rutile-type zirconium(IV) oxide
functional: r²SCAN
shortest Zr–O bond length: 2.10 Å

Ag3 Al1 La1 (I4mm), (100)-oriented surface, 4.3 Å film
functional: r2SCAN+SOC
remark: doubtful
density of states within about 0.2 eV of the Fermi energy: 0.773 states/eV per atom

Hf1 Sn1 Tc1 (I4/mmm)
functional: r²SCAN
Hf 5d contribution to N(E_F) in states per eV per Hf atom: 0.28
Tc 4d contribution to N(E_F) in states per eV per Tc atom: 0.64
Sn 5s contribution to N(E_F) in states per eV per Sn atom: 0.007
Sn 5p contribution to N(E_F) in states per eV per Sn atom: 0.10

Gd1 K1 Se3 Zn1 (Cmcm)
functional: r2SCAN+rVV10
formation energy relative to the convex hull: 19 meV per atom
cohesive energy per atom: 4.11 eV/atom
ρ: 5.09 g/cc

Cd3 Hg2 Se2 Te3 (Cm)
functional: revM06
calculated band gap E_g: 1.90 eV

Au6 Cu2 Ge1 (C2/m)
functional: r²SCAN
44 component of the elastic stiffness tensor in Voigt notation: 28.5 GPa
55 component of the elastic stiffness tensor in Voigt notation: 13.6 GPa
66 component of the elastic stiffness tensor in Voigt notation: 37.8 GPa
15 component of the elastic stiffness tensor in Voigt notation: -7.1 GPa
25 component of the elastic stiffness tensor in Voigt notation: 2.4 GPa
35 component of the elastic stiffness tensor in Voigt notation: -9.9 GPa

Mo4 Re1 S9 Te1 (Cm), two-dimensional (2D) nanosheet, 1 layer
functional: HSE06+D3(BJ)
remark: doubtful: this k-mesh is coarse for a metal
E_vac − E_F: 3.93 eV

Re1 Ru1 V2 (P4/mmm)
functional: r²SCAN
absorptive part ε_2 of the interband dielectric function averaged from 800 to 2500 nm: 46

Pd1 Sb2 Sm1 (P4/nmm)
functional: r²SCAN
ρλ along the worst axis: 40.3 ×10⁻¹⁶ Ω m²

Co1 La6 Mg2 Ru1 (Fm-3m)
functional: r²SCAN
Bader partial charge averaged over La sites: 0.86 e
Bader partial charge averaged over Mg sites: -1.06 e
Bader partial charge averaged over Co sites: -1.43 e
Bader partial charge averaged over Ru sites: -1.64 e

osmium monosilicide (Pm-3m)
functional: r²SCAN
imaginary part of the dielectric constant due to interband transitions at 0.5 eV: 35
imaginary part of the dielectric constant due to interband transitions at 0.75 eV: 8.4
imaginary part of the dielectric constant due to interband transitions at 1 eV: 3.6
imaginary part of the dielectric constant due to interband transitions at 1.25 eV: 2.1
imaginary part of the dielectric constant due to interband transitions at 1.5 eV: 1.6
imaginary part of the dielectric constant due to interband transitions at 2 eV: 3.8

Ca4 O3 (P4/nmm)
functional: r²SCAN
mean atomic volume: 17.2 A^3/atom

germanium disulphide (P4_2/nmc)
functional: HSE
calculated band gap E_g: 2.26 eV
experiment: GeS2 (phase not stated): band gap = 3.4 eV

Cu3 Hf1 O19 Ta6 (P6_3/m)
functional: r²SCAN
formation energy from the elements: -2.70 eV/atom

Br5 La1 Li1 Rb1 (C2/c)
functional: r2SCAN+rVV10 shifted to the HSE06 gap
direct absorption onset at α = 1 μm⁻¹: 5.42 eV
calculated absorption onset relative to the band gap: 0.06 eV
direct absorption onset at α = 10 μm⁻¹: 5.54 eV
589 nm absorption coefficient due to k-conserving transitions: 0.00 per μm
ideal solar conversion efficiency of a 0.5 micron thick PV cell without phonon-assisted absorption: 0.0 %

Ag2 Br6 Cd1 Sn1 (R3)
functional: r2SCAN+rVV10
Bader partial charge averaged over Ag sites: 0.53 e
Bader partial charge averaged over Cd sites: 1.09 e
Bader partial charge averaged over Sn sites: 1.21 e
Bader partial charge averaged over Br sites: -0.56 e

Au2 Co3 Mn2 N1 Ni1 (Fmm2), -2.25% biaxial strain in the (001) plane
functional: HSEsol
net magnetization: 1.57 Bohr magnetons per atom

Fe8 Hf2 Ta1 Zr1 (P3m1)
functional: r²SCAN
3d orbital population per Fe atom (occupied states): 6.7
occupied Fe 3d band center relative to the Fermi level: -2.60 eV

PtCu2Al4 (C2/m), on the lattice of CoCu2Al4
functional: MS0
density of states within about 0.2 eV of the Fermi energy: 0.364 states/eV per atom

Ag3 Au4 Ga1 (I4/mmm)
functional: r²SCAN
ħω_p (intraband, unscreened): 7.11 eV
minimum unscreened plasma energy over polarizations: 5.93 eV
−ε′/ε″ (633 nm): 2.2
percentage of solar radiation absorbed by an opaque slab: 20 %
T_vis of a 10 nm film: 40 %
width of the hyperbolic region: 0.00 eV

Cs3Rb2NaCl6 (C2/m)
functional: r2SCAN+rVV10
effective hole mass 7° away from the [101] direction: 5.2 m_0
effective hole mass 8° away from the [10−1] direction: 7.2 m_0
m_h* along b: 8.1 m_0

Cu2TiF8 (C2/m)
functional: r2SCAN+U+rVV10
formation energy from the elements: -2.59 eV/atom

PrO (Fm-3m)
functional: r²SCAN
lightness in the CIE L*a*b* color space: 92
CIELAB a*: 1
colour coordinate b*: 8
CIELAB chroma C*: 8

ZrRh0.25Co0.75P (Pnma), random alloy
functional: r²SCAN
mean atomic volume: 14.2 A^3/atom

Sb4 Sn3 Sr1 (Pnma)
functional: r2SCAN+rVV10
Sr 4d contribution to N(E_F) in states per eV per Sr atom: 0.017
Sn 5s contribution to N(E_F) in states per eV per Sn atom: 0.007
Sn 5p contribution to N(E_F) in states per eV per Sn atom: 0.012
Sb 5s contribution to N(E_F) in states per eV per Sb atom: 0.004
Sb 5p contribution to N(E_F) in states per eV per Sb atom: 0.020

O as an interstitial at the interface of TiSi(101) on Si(001), 1.69×10¹⁴ per cm²
functional: HSE
remark: another sort of site lies lower; an idealized interface; the same calculation in r2SCAN failed its lab check
Schottky barrier height for electrons, φ_Bn: 0.52 eV
Φ_Bp: 0.64 eV

Cs1 F9 Pu3 (Amm2)
functional: HSE
calculated lowest direct bandgap: 1.70 eV

layered LiVO2 (R-3m)
functional: r2SCAN+D3
longitudinal velocity of sound: 7.74 km s⁻¹
shear sound velocity: 4.59 km s⁻¹
Debye temp.: 734 K

BiGaO3 (R-3)
functional: r2SCAN+rVV10 shifted to the HSE06 gap
static index of refraction (electronic only): 2.11
electronic contribution to the dielectric constant: 4.46
refractive index at 589 nm: 2.18
long-wavelength Δn: 0.100
birefringence Δn at 589 nm: 0.109
constringence: 21

Fe(VO)2(PO4)2 (P21/c)
functional: r2SCAN+U
44 component of the elastic stiffness tensor in Voigt notation: 66.8 GPa
55 component of the elastic stiffness tensor in Voigt notation: 50.4 GPa
66 component of the elastic stiffness tensor in Voigt notation: 55.5 GPa
15 component of the elastic stiffness tensor in Voigt notation: 14.7 GPa
25 component of the elastic stiffness tensor in Voigt notation: 1.2 GPa
35 component of the elastic stiffness tensor in Voigt notation: -2.2 GPa

GaAl4N2As3 (R3m)
functional: rev-vdW-DF2
density of states within about 0.2 eV of the Fermi energy: 0.055 states/eV per atom

Bi2 Cr1 O6 (Aea2)
functional: r²SCAN
hole Fröhlich parameter α_h: 5.12
polaronic binding energy of a hole: 239 meV
effective LO phonon energy ħω_LO: 43 meV